When BaAl4O7(001) surface (C2/c, No. 15) (outermost layer O, subsurface O and Al2O, from the bulk band edges) is calculated with HSE06, the surface electron affinity (EA) is 1.42 eV.

When the (110) surface of PbZrO3 (I4/mcm) (ending in O over Zr2O2, from the bulk band edges) is calculated with r2SCAN, the surface electron affinity (EA) is 2.53 eV.

We ran r2SCAN on Ba3SrMo4O16(001) surface (P1, No. 1) (outermost layer Ba, subsurface O, from the bulk band edges) and found that its surface electron affinity (EA) is 1.40 eV.

We ran r2SCAN on the (100) surface of Ba2Bi2O5 (P21/c) (ending in half a plane of O over Bi, from the bulk band edges) and found that its surface electron affinity (EA) is 2.57 eV.

When a sheet of SnAt2 (two layers, parallel, At over Sn) is calculated with HSE06, the electron affinity (EA) is 3.77 eV.

We ran r2SCAN+D3(BJ)-ATM+SOC on a two-dimensional (2D) nanosheet of CaMgSbI (R-3m, No. 166) (layer count 2) and found that its surface electron affinity (EA) is 3.56 eV.

When Cd2ZnS2Te(11-20) surface (P3m1, No. 156) (film thickness 6.2 Å) is calculated with r2SCAN+D3(BJ), the surface electron affinity (EA) is 3.76 eV.

When the (10-11) surface of CaGa2As2 (P63/mmc) (ending in half a plane of CaGa2 over Ga, from the bulk band edges) is calculated with r2SCAN, the surface electron affinity (EA) is 3.03 eV.

When BaBe(PO4)F(010) surface (Cc, No. 9) (outermost layer O, subsurface O, from the bulk band edges) is calculated with r2SCAN, the surface electron affinity (EA) is 0.57 eV.

When the (001) surface of BeZnGe2As4 (I-4) (ending in half a plane of As over BeGe, from the bulk band edges) is calculated with HSE06, the surface electron affinity (EA) is 4.16 eV.

When a sheet of BiIn3Te6 is calculated with r2SCAN, the electron affinity (EA) is 4.29 eV.

We ran HSE06+D3 on a two-dimensional (2D) nanosheet of SnZnS2 (Cm, No. 8) (layer count 2) (remark: doubtful) and found that its surface electron affinity (EA) is 3.91 eV.

When double perovskite Ba2YSbO6(100) surface (outermost layer YSbO4, subsurface O, from the bulk band edges) is calculated with r2SCAN, the surface electron affinity (EA) is 0.81 eV.

Experimentally, Ta2O5 (phase not stated) has a surface electron affinity of 3.2 eV. When Ta2O5(100) surface (Pbam, No. 55) (outermost layer O, subsurface Ta, from the bulk band edges) is calculated with r2SCAN, the surface electron affinity (EA) is 3.74 eV.

We ran HSE06 on Ag2SiS3(010) surface (P21/c, No. 14) (outermost layer Ag, subsurface S, a half-occupied layer of S, S, Si and Ag, from the bulk band edges) and found that its surface electron affinity (EA) is 3.82 eV.

We ran PBEsol on the (010) surface of HgSnS (P21/m) (9.9 Å film) and found that its surface electron affinity (EA) is 4.06 eV.

When LiYW2O8(010) surface (P2/c, No. 13) (outermost layer 4 O, subsurface Y, from the bulk band edges) is calculated with HSE06, the surface electron affinity (EA) is 3.46 eV.

We ran HSE06 on BiAl2S4(110) surface (P4/nnc, No. 126) (outermost layer a half-occupied layer of Bi, subsurface S, from the bulk band edges) and found that its surface electron affinity (EA) is 2.56 eV.

When Ba7CaIr2O12(10-11) surface (R32, No. 155) (outermost layer O, subsurface 2 Ba, from the bulk band edges) is calculated with r2SCAN (remark: The ionisation energy lies outside the usual range, so it may be wrong), the surface electron affinity (EA) is 1.57 eV.

When half-Heusler ScNiBi(100) surface (F-43m, No. 216) (outermost layer ScBi, subsurface Ni, from the bulk band edges) is calculated with r2SCAN, the surface electron affinity (EA) is 3.32 eV.

When the (10-10) surface of KNiCl3 (P63cm) (ending in Cl over KNiCl, from the bulk band edges) is calculated with HSE06, the surface electron affinity (EA) is 3.50 eV.

When the (010) surface of C16H20Cl2FeMnN6O2 (P-1) (ending in H over N, from the bulk band edges) is calculated with r2SCAN+rVV10, the surface electron affinity (EA) is 2.15 eV.

When the (100) surface of SrMo3O6(PO4)2 (P21/m) (ending in Sr over O, from the bulk band edges) is calculated with r2SCAN+U, the surface electron affinity (EA) is 2.65 eV.

We ran r2SCAN on Sr4AlRuO8(010) surface (Cmmm, No. 65) (outermost layer 2 O, subsurface 2 Sr, from the bulk band edges) and found that its surface electron affinity (EA) is 2.25 eV.